Computed values

[GGA-PBEsol] tetragonal TaGeSi (I4mm): in-plane ρλ product = 12.03 10⁻¹⁶ Ω m², ρλ along the c-axis = 16.32 10⁻¹⁶ Ω m²
[r²SCAN] tetragonal WRuNi2 (I-4m2): in-plane ρλ product = 11.92 10⁻¹⁶ Ω m², ρλ along the c-axis = 7.739 10⁻¹⁶ Ω m²
[GGA-PBEsol] trigonal MgYAu2Zn2 (P-3m1): in-plane ρλ product = 10.47 10⁻¹⁶ Ω m², ρλ along the c-axis = 11.71 10⁻¹⁶ Ω m², polycrystalline Poisson's ratio ν (Hill average) = 0.334, longitudinal acoustic velocity (polycrystalline average) = 3.833 km s⁻¹, transverse wave speed c_T in a polycrystalline solid = 1.912 km s⁻¹, elastic Debye temperature θ_D = 241.7 K
[r²SCAN] Mo, -1.5% axial strain in the [001] direction: in-plane ρλ product = 6.235 10⁻¹⁶ Ω m², ρλ along the c-axis = 6.111 10⁻¹⁶ Ω m², E(ε) − E(0) = 4.644 meV per atom, σ_uniaxial (tensile > 0) = -6.461 GPa
[GGA-PBEsol] tetragonal MoNi2Al (P4/mmm): in-plane ρλ product = 5.869 10⁻¹⁶ Ω m², ρλ along the c-axis = 10.46 10⁻¹⁶ Ω m², polycrystalline Poisson's ratio ν (Hill average) = 0.301, longitudinal acoustic velocity (polycrystalline average) = 6.502 km s⁻¹, transverse wave speed c_T in a polycrystalline solid = 3.472 km s⁻¹, elastic Debye temperature θ_D = 501.9 K